At the PBEsol level, Co4CuAl5 in P4/mmm shows a bulk modulus of 178 GPa.
According to r2SCAN+rVV10, BaAgBiTe3 in P21/m has a bulk modulus of 34 GPa.
At the r2SCAN+rVV10 level, C9H7I2Mo in P-1 shows a bulk modulus of 11 GPa.
At the r²SCAN level, Ti4Ru3Al in Pmmm shows a bulk modulus of 199 GPa.
According to LDA, Ti2SiAsTe2 in P-4m2 has a bulk modulus of 58 GPa.
According to r²SCAN, SrCu4AsP2 in P4/mmm has a bulk modulus of 99 GPa.
According to r²SCAN, ordered V2In0.5Ga0.5C in P-6m2 has a bulk modulus of 177 GPa.
At the r2SCAN+rVV10 level, La3Zn9Al2 in Immm shows a bulk modulus of 75 GPa.